First-principles data

cubic ZnSe(100)/orthorhombic YCuS2(100) heterojunction
functional: r²SCAN+rVV10 with HSE06 band edges
valence offset (film less substrate): 0.405 eV
conduction offset (film less substrate): 0.0948 eV

cubic BaS(100)/c-BN(110) heterojunction
functional: r²SCAN+rVV10 with HSE06 band edges
valence offset (film less substrate): 1.66 eV
conduction offset (film less substrate): -1.06 eV